Simulation summary

Sc6CO2N3 (C2/m) by r2SCAN meta-GGA => hyperbolic bandwidth 0.00 eV, mean ε2 over 800–2500 nm (interband only, no Drude term) 1.1
Cs2BiTe3 (Cmcm) by r2SCAN+rVV10 => average Bader volume of Cs 42.1 Å^3, average Bader volume of Bi 31.2 Å^3, average Bader volume of Te 52.1 Å^3
alpha-pentalithium aluminate, F incorporated on the O sublattice (FO), direct coordinates 0.23 0.24 0.75, Wyckoff symbol 8c by r2SCAN with HSE06 band edges => number of unpaired electrons (q = +1) 0.00, number of unpaired electrons (q = 0) 1, number of unpaired electrons (q = -1) 0.00
Sr6BiAl(BO3)6 (R-3) by r2SCAN meta-GGA => compression modulus 89 GPa
barium hexaselenohypodiphosphate (R-3) by r2SCAN+rVV10 => m_h (∥ ab) 0.77 m_0, hole effective mass along c 0.84 m_0
LiTl5Br6 (C2/m) by r2SCAN+rVV10 => average Bader volume of Li 4.3 Å^3, average Bader volume of Tl 32.2 Å^3, average Bader volume of Br 37.7 Å^3
C15H13N3OS2 (P-1) by r2SCAN+rVV10 => energy separation ΔE to the next valence band 0.01 eV
α-NaFeO2-type SrHfN2 (R-3m) by HSE06 + SOC => intrinsic a-axis thermopower at 600 K -235 μV/K, intrinsic a-axis thermopower at 900 K -214 μV/K, thermopower S (undoped, c direction, 600 K) -689 μV/K, thermopower S (undoped, c direction, 900 K) -498 μV/K